DFT results

MACE-MPA-0 (machine-learned potential) predicts that NbW8 in I4/mmm (remark: without LO-TO splitting) has a highest zone-center phonon of 244 cm-1.